TiAu8 (I4/mmm)
functional: r2SCAN meta-GGA
cell volume V (Z = 2): 313.8 Å³

In<sub>2</sub>TeS<sub>4</sub> (#87)
functional: r2SCAN+rVV10
cell volume V: 357.7 Å³
number of formula units Z: 2

VWSi<sub>4</sub> (#65)
functional: r2SCAN meta-GGA
cell volume V: 156.4 Å³
number of atoms in the cell: 12

Cs2HgGeTe4 (I-42m)
functional: vdW-DF3-opt2
cell volume V: 600.3 Å³
number of formula units Z: 2

Ti5Mo4Co (P4/mmm)
functional: MACE-MPA-0 (machine-learned potential)
cell volume V (10 atoms): 153.4 Å³

In3AlSe4 (P3m1)
functional: PBE+D3(BJ)
cell volume V: 223.3 Å³
number of atoms in the cell: 8

TlNdS<sub>2</sub> (#166)
functional: r2SCAN+rVV10
cell volume V (hexagonal axes, 12 atoms): 331.6 Å³

Zn2Sn3Te5 (R3m)
functional: HSE06+D3
cell volume V (hexagonal axes, Z = 3): 891.9 Å³

TiPdPb (#115)
functional: r2SCAN meta-GGA
cell volume V (54 atoms): 1106 Å³
volume per atom: 20.49 Å³

Mn<sub>6</sub>Al<sub>5</sub>Ge (#65)
functional: PET-OMat-S (machine-learned potential)
cell volume V: 301.3 Å³
number of atoms in the cell: 24

NaIn<sub>2</sub>Bi (#63)
functional: r2SCAN+rVV10
cell volume V (16 atoms): 439.0 Å³

MnCo<sub>3</sub>Ga<sub>2</sub> (#65)
functional: r2SCAN meta-GGA
remark: doubtful
cell volume V: 140.2 Å³
number of formula units Z: 2
volume per atom: 11.69 Å³